Computed values

Sc2Co3Fe in P63/mmc by hybrid DFT (HSE06) (remark: doubtful) → unit cell volume (Z = 2) 177.9 Å³